compound & space group & case & functional & computed bandgap energy [eV] & experiment \\
\hline
HK$_{2}$O$_{4}$Ta & Cm, #8 & - & HSE06 hybrid DFT & 3.8 & - \\
AuLu$_{2}$Se$_{4}$Tl & R$\bar{3}$m, #166 & - & HSE06 hybrid DFT & 2.0 & - \\
PSe$_{2}$Ti$_{2}$ & R$\bar{3}$m, #166 & - & r²SCAN+rVV10 & 0.0 & - \\
CaTe$_{4}$Y$_{2}$ & C2/m, #12 & - & HSE06 hybrid DFT & 1.5 & - \\
AlBN$_{2}$ & P$\bar{4}$m2, #115 & - & DFT (PBEsol) & 2.9 & - \\
La$_{5}$NPbTl$_{2}$ & I4/mcm, #140 & - & DFT (PBE) & 0.0 & - \\
lithium zinc phosphide & F$\bar{4}$3m, #216 & uniaxial strain ∥ [001]: -1% & PBE0 & 2.5 & unstrained LiZnP (half-Heusler, F-43m): band gap = 2.04 eV \\
β-diantimony trioxide & - & - & an optimally tuned hybrid with spin-orbit coupling & 3.1 & optical gap = 3.3 eV (orthorhombic) \\